DFT results

cadmium germanium phosphide chalcopyrite, Ge_Cd, in the growth that favours it most
functional: r²SCAN with HSE06 band edges
defect formation energy at mid-gap: 1.15 eV

Zn2Si2SbAs3 [C2], Al on Si's site, in the growth that favours it most
functional: r²SCAN with HSE06 band edges
defect formation energy at mid-gap: -0.07 eV